Calculations on Mg2SiTe4 in I-42m with DFT-PBEsol yield a m_e* of 0.63 m0.
Calculations on C5FeSe5 in C2/c (+2% biaxial strain in (100), no Poisson relaxation) with rVV10 yield a m_e* of 2.99 m0.